MnAl2SnO6 in R3; GGA-PBEsol; unit cell volume (hexagonal axes): 298.7 Å³; number of formula units Z: 3